In2Se3 in Cc; r2SCAN+rVV10; highest phonon frequency 249 cm-1; highest longitudinal phonon frequency at gamma 249 cm-1; mean phonon frequency 133 cm-1; Debye temperature of the mean phonon frequency 255 K; widest phonon gap 39 cm-1; zero point energy 24.7 meV/atom
SiGe2P3 in P-1, no. 2; r2SCAN+D3(BJ); energy of formation -0.06 eV/atom